Computed values

LiPF6 (lithium hexafluorophosphate) (Fm-3m), (110) facet, 12.9 Å thick film / HISS / surface ionization energy 11.9 eV
Nb2 Ni3 Se8 (Pbam), (110) facet, non-spin-polarized / r2SCAN meta-GGA / surface ionization energy 5.3 eV
Br1 Cl1 H1 Tl1 (Cm), (010) facet, 7.5 Å thick film / HSE06 hybrid DFT / surface ionization energy 6.6 eV
Ba1 Cl1 N1 O3 (Pnma), (101) facet, Cl-terminated, with Ba beneath, from the bulk band edges / r2SCAN meta-GGA / surface ionization energy 7.5 eV
Au2 Se4 Sn1 Sr1 (I222), (010) facet, 19.7 Å thick film / HSE06 hybrid DFT / surface ionization energy 5.8 eV
Ba2 Ge1 S2 Te2 (P21/m), (10-1) facet, Ba-terminated, with Te and 2 S beneath, from the bulk band edges / HSE06 hybrid DFT / surface ionization energy 4.4 eV
Cl2 S2 Ta1 (C2/m), (001) facet / r2SCAN+D4 / surface ionization energy 5.5 eV
Cu2 Er2 O5 (Pna21), (001) facet, terminated by a half-occupied layer of O, with Cu beneath, from the bulk band edges / r2SCAN meta-GGA (remark: 4f levels left out) / surface ionization energy 5.8 eV